Calculated properties

With optB88-vdW, we obtain for aurous bromide (AuBr) (No. 138) a volume of the conventional unit cell (Z = 4) of 224.8 Å³.
Calculations on intermetallic BaAg₂Al₃ (No. 191) with r2SCAN yield a volume of the conventional unit cell (Z = 1) of 128.9 Å³ and a volume per atom of 21.49 Å³.
Calculations on RbLiI2O6 (Pm) with r2SCAN+rVV10 yield a volume of the conventional unit cell of 185.3 Å³ and a number of formula units Z of 1.
With AM05, we obtain for MnP-type PtGe (Pnma) a volume of the conventional unit cell of 128.6 Å³, a number of formula units Z of 4 and a volume per atom of 16.07 Å³.
Calculations on enargite-type copper(I) tetrathiophosphate with r2SCAN0 yield a volume of the conventional unit cell (Z = 2) of 277.6 Å³.
Calculations on PbGeSi₁₄ (No. 111) with PBE yield a volume of the conventional unit cell of 346.2 Å³ and a number of formula units Z of 1.
With LDA, we obtain for BaSrS₂O₆ (No. 148) a volume of the conventional unit cell (hexagonal axes, 30 atoms) of 469.9 Å³.
Calculations on yttrium nickel silicide (YNiSi) (No. 62) with r2SCAN yield a volume of the conventional unit cell (12 atoms) of 203.5 Å³.
With MACE-MPA-0 (machine-learned potential), we obtain for Pb2SnHfO6 (P4/mmm) a volume of the conventional unit cell of 141.5 Å³, a number of formula units Z of 1 and a volume per atom of 14.15 Å³.
With PET-OMat-S (machine-learned potential), we obtain for Ti₄CrC₂N₃ (No. 160) a volume of the conventional unit cell (hexagonal axes, 30 atoms) of 290.0 Å³.
With PBEsol, we obtain for NiAgIn2 (P21/m) a volume of the conventional unit cell (8 atoms) of 143.0 Å³.
With r2SCAN+rVV10, we obtain for intermetallic TiRhAg₂ (No. 139) a volume of the conventional unit cell of 123.5 Å³ and a number of formula units Z of 2.